BaNiCuAs₂ in I4̄m2, no. 119 by r2SCAN -> interband ε2 at 0.5 eV 46, interband ε2 at 0.75 eV 36, interband ε2 at 1 eV 16, interband ε2 at 1.25 eV 9.8, interband ε2 at 1.5 eV 5.4, interband ε2 at 2 eV 6.4
Sr₂Pd₅Cu₂Bi in P4/mbm, no. 127 by r2SCAN -> ⟨ε2^inter⟩ (800–2500 nm) 28